Computed values

Within r²SCAN, La(CN2)Br (P21/m) (at 300 K) is found to have a phonon thermal conductivity of 3.8 W/m-K, a lattice thermal conductivity κ$_l$ in the absence of isotopic disorder of 3.8 W/m-K, a lattice thermal conductivity at a grain size of 100 nm of 2.9 W/m-K, a phonon thermal diffusivity of 2.1 mm²/s, a heat capacity at constant volume (C$_v$) of 1.82 MJ/(m³ K) and a heat-capacity-weighted anharmonic linewidth (% of frequency) of 1.8.
Within vdW-DF-cx, rhombohedral SnSb$_2$Te$_4$ (#166) is found to have an IP of the freestanding monolayer of 4.924 eV, a net sheet magnetisation of a free-standing layer of 0 μB per nm², a theoretical monolayer E$_g$,dir − E$_g$ of 0.11 eV and a theoretical bulk-to-monolayer band-gap widening of 0.61 eV.
the triclinic CaMn$_4$Si$_5$O$_{15}$(100) surface (#2) (MnO termination above O) was studied in r2SCAN+U, where its out-of-plane displacement of outer manganese atoms (positive away from the slab centre) equals -0.38 Å and its out-of-plane displacement of outer oxygen atoms (positive away from the slab centre) equals -0.03 Å.
Ho2Co3Ge5 (C2/c) was studied in r²SCAN, where its electronic DOS at the Fermi energy equals 0.41 per eV per atom.